Computed values

scheelite-type hafnium germanate, Al dopant on a Ge site (Al_Ge)
functional: HSE
transition level above valence band (+3/+2): 0.25 eV
transition level below conduction band (+3/+2): 5.99 eV
transition level above valence band (+2/0): 0.63 eV
transition level below conduction band (+2/0): 5.61 eV
transition level above valence band (0/-1): 0.82 eV
transition level below conduction band (0/-1): 5.42 eV

ordered GaAs0.75P0.25 (space group P-43m), Mg dopant on a Ga site (Mg_Ga)
functional: DD-RSH-CAM
transition level above valence band (0/-1): 0.04 eV
transition level below conduction band (0/-1): 1.78 eV

monoclinic zirconium oxide, Zn interstitial (Zn_i)
functional: r²SCAN with HSE06 band edges
remark: further charges may be stable
transition level above valence band (+2/0): 4.09 eV
transition level below conduction band (+2/0): 1.12 eV

Ta2O5 (space group Cm), Nb on Ta's site, site 2a at 0.48 0 0.45
functional: r²SCAN with HSE06 band edges
remark: further charges may be stable
transition level above valence band (0/-1): 4.12 eV

cubic yttrium(III) oxide (space group Ia-3), pair made of the H interstitial and a missing Y atom (H_i–v_Y)
functional: HSE
remark: the host may rearrange around v_Y–H_i(+1)
transition level above valence band (+1/-2): 1.53 eV
transition level below conduction band (+1/-2): 4.13 eV

a-Mg14.29Al28.57O57.14, B dopant on an Al site (B_Al), arithmetic mean over sites
functional: HSE
remark: this method failed its lab check; a learned potential made the glass; the carrier often lies away from the defect
transition level above valence band (+1/0): 0.70 eV
transition level below conduction band (+1/0): 4.48 eV

CuGa3As2Se2 (space group P-4m2), Se on As's site
functional: r²SCAN with HSE06 band edges
transition level above valence band (+1/0): 0.96 eV
transition level below conduction band (+1/0): 0.01 eV

Ag2ZnSnTe4 (space group I-4), Zn on Ag's site, site 2a at 0 0 0
functional: r²SCAN+rVV10 with HSE06 band edges
transition level above valence band (+1/0): 0.87 eV
transition level below conduction band (+1/0): 0.01 eV